First-principles data

We ran PBEsol on Ni13In9 (C2/m) and found that its shear modulus is 54 GPa and its Young's modulus is 144 GPa.

We ran r²SCAN+rVV10 on CuBe2GaTe4 (I-42m) and found that its shear modulus is 34.3 GPa, its Young's modulus is 86.4 GPa, its Poisson ratio is 0.26, its density is 5.58 g/cm³, its hydrostatic bulk modulus is 59.6 GPa and its universal anisotropy index is 0.48.